DFT results

[r²SCAN+rVV10 with HSE06 band edges] Al4SnSe7 in Pc, In on Sn's site: transition level above valence band (+1/0) = 0.98 eV, transition level below conduction band (+1/0) = 2.23 eV, transition level above valence band (0/-1) = 1.15 eV, transition level below conduction band (0/-1) = 2.06 eV
[r²SCAN with HSE06 band edges] α-quartz-type GaAsO4 in P3121, Ga on As's site: transition level above valence band (-1/-2) = 3.25 eV, transition level below conduction band (-1/-2) = 2.16 eV
[r²SCAN with HSE06 band edges] defect chalcopyrite ZnGa2S4 in I-4, S on Zn's site (remark: further charges may be stable): transition level above valence band (+3/+1) = 0.20 eV, transition level below conduction band (+3/+1) = 3.34 eV, transition level above valence band (+1/0) = 0.85 eV, transition level below conduction band (+1/0) = 2.69 eV, transition level above valence band (0/-1) = 2.14 eV, transition level below conduction band (0/-1) = 1.40 eV
[DD-RSH-CAM] ZrOS in P2₁3, Hᵢ defect: transition level above valence band (+1/-1) = 3.10 eV, transition level below conduction band (+1/-1) = 0.74 eV